DFT results

[r2SCAN] NbWMo (Fmm2): heat of formation = -0.06 eV atom⁻¹